* monoclinic Hf₂CoSb [#11]: HSE06 unit cell volume (Z = 2) 154.0 Å³
* monoclinic NbWSi₄ [#12]: PET-OMAD-S (machine-learned potential) unit cell volume (12 atoms) 166.7 Å³
* monoclinic PbSi₄C₃Ge₂ [#8]: PET-OMAD-S (machine-learned potential) unit cell volume 304.1 Å³, number of atoms in the cell 20
* rhombohedral EuCa₆ [#148]: PBEsol unit cell volume (hexagonal axes) 837.1 Å³, number of formula units Z 3
* C2H6N4S2 [P21/c]: rVV10 unit cell volume (28 atoms) 296.6 Å³
* triclinic FeNbV₂O₇ [#2]: r²SCAN+U unit cell volume (22 atoms) 237.8 Å³
* tetragonal AgSb₃Te₄ [#139]: r²SCAN+rVV10 unit cell volume 469.1 Å³, number of atoms in the cell 16, volume per atom 29.32 Å³
* Rb4SSe [R-3m]: PBEsol unit cell volume (hexagonal axes) 716.6 Å³, number of formula units Z 3
* rhombohedral RuGaCl₆ [#148]: r²SCAN+D3(BJ) unit cell volume (hexagonal axes, Z = 3) 490.3 Å³
* cubic lithium sulfide: PET-OMat-S (machine-learned potential) unit cell volume (12 atoms) 184.9 Å³
* tetragonal Ba₂Fe₂OSe₂H₂ [#139]: HSE06 unit cell volume (18 atoms) 344.5 Å³
* tetragonal RbZn₄As₃ [#123]: r²SCAN unit cell volume 179.2 Å³, number of atoms in the cell 8
* rhombohedral sodium hexachloroniobate [#146]: r²SCAN+rVV10 unit cell volume (hexagonal axes, Z = 3) 631.9 Å³
* monoclinic SnSiSe₄ [#5]: PBEsol unit cell volume 733.8 Å³, number of formula units Z 4, volume per atom 30.58 Å³
* rock-salt lead selenide [#225]: PET-OMat-S (machine-learned potential) unit cell volume 240.3 Å³, number of atoms in the cell 8, volume per atom 30.04 Å³
* KHS [P21/m]: MACE-MPA-0 (machine-learned potential) unit cell volume 145.3 Å³, number of formula units Z 2
* orthorhombic potassium thioantimonate [#36]: PBE+D3 unit cell volume 932.9 Å³, number of formula units Z 4
* HgRuAs2 [R3m]: PBEsol unit cell volume (hexagonal axes, Z = 3) 278.5 Å³, volume per atom 23.21 Å³
* TaMoRu3Co3 [P4mm]: PBEsol unit cell volume 102.0 Å³, number of atoms in the cell 8, volume per atom 12.75 Å³
* cubic cesium hexabromostannate [#225]: r²SCAN+SOC unit cell volume 1325 Å³, number of formula units Z 4
* La4O4Se2S [Amm2]: r²SCAN unit cell volume 455.8 Å³, number of atoms in the cell 22, volume per atom 20.72 Å³
* rhombohedral AlSi₄C₄N [#160]: r²SCAN unit cell volume (hexagonal axes) 311.1 Å³, number of atoms in the cell 30
* monoclinic Ti₄TaWAl₆ [#12]: r²SCAN+SOC unit cell volume 381.1 Å³, number of formula units Z 2
* tetragonal Ru₂NiAl₃ [#123]: HSE06 unit cell volume 76.64 Å³, number of formula units Z 1
* orthorhombic WCo₇Rh [#44]: PBEsol unit cell volume (18 atoms) 201.0 Å³, volume per atom 11.17 Å³
* CsKLiLaCl6 [I-4m2]: PBE unit cell volume (Z = 2) 620.2 Å³
* tetragonal Ag₂ZnPbTe₄ [#82]: PBEsol unit cell volume (Z = 2) 510.9 Å³
* CGe2Si5 [Pmm2]: SCAN+rVV10 unit cell volume 141.3 Å³, number of atoms in the cell 8, volume per atom 17.67 Å³
* HfCo2NiSi5 [P3m1]: GFN1-xTB (tight binding) unit cell volume (Z = 1) 138.8 Å³
* orthorhombic Eu₂CdAs₂ [#36]: PBE+U unit cell volume 573.8 Å³, number of atoms in the cell 20
* Pt5HgP [P4/mmm]: r²SCAN unit cell volume 111.4 Å³, number of formula units Z 1
* orthorhombic Y₂Cu₃Ga₅ [#72]: r²SCAN unit cell volume 684.0 Å³, number of formula units Z 4